Calculated properties

InGa2AlAs3P [Cm] by r2SCAN meta-GGA (remark: doubtful) => ⟨ε∞⟩ 10.30, n∞ (orientational average) 3.209
SnBi4Te7 [P-3m1] by HSE06+SOC => Seebeck coefficient at zero doping and 300 K with 1/τ(E) ∝ DOS(E) -107 μV K⁻¹, Seebeck coefficient at zero doping and 600 K with 1/τ(E) ∝ DOS(E) -84 μV K⁻¹, Seebeck coefficient at zero doping and 900 K with 1/τ(E) ∝ DOS(E) -86 μV K⁻¹
SrMnCdP [P4/nmm], on the lattice of SrMnZnP by PBEsol+DMFT => largest long-lived d-shell local moment in the paramagnetic state 1.941 Bohr magnetons, largest equal-time local magnetic moment of any d shell 2.628 Bohr magnetons
ZnCuAuRh [F-43m], neutral Au-on-Cu antisite defect (AuCu), 32-atom supercell, elemental reference states by HSE06 hybrid DFT (remark: doubtful: it includes the strain energy of another functional's geometry) => formation enthalpy 0.80 eV
VOF [P21] by r2SCAN+U => E_f -2.84 eV per atom
Ga9Pt2Yb3 [Immm] by r2SCAN meta-GGA (remark: metallic, and in good metals electrons carry most of the heat) => B/G 1.62, vl 4.04 km/s, transverse sound velocity 2.35 km/s, average sound velocity 2.61 km/s, TD 297 K, theoretical minimum κL 0.71 W m-1 K-1
Ga8Zn3 [Pm-3m] by r2SCAN meta-GGA => color coordinate L* 93, CIELAB a* 0.00, b* 0.00, C* 0.00
Cu3Mg3Y [P63/m] by r2SCAN meta-GGA => volume per atom 18.5 Å^3/atom
RhMnGe [P63/mmc] by r2SCAN meta-GGA => density of states at the Fermi level 0.42 per eV per atom
Ga2Ru [Fddd], (100) plane strained biaxially by -2% by PET-OMAD-S (machine-learned potential) => total energy per atom referenced to zero strain 12.91 meV/atom, mean in-plane stress (negative in compression) -7.733 GPa
AlHg2AgTe4 [I-42m] by r2SCAN+rVV10 => band gap pressure coefficient 69.9 meV/GPa, calculated slope of Eg versus the natural logarithm of volume -3.24 eV, calculated volume deformation potential of the minimum direct band gap -3.24 eV, bulk modulus B 46.3 GPa
In2AgMnTe4 [I-42m], Fe-on-Mn substitution (FeMn), 1 out of 4 by HSE06 hybrid DFT => net spin magnetic moment per cell 15.75 Bohr magnetons, largest local magnetic moment (spin contribution) 4.561 Bohr magnetons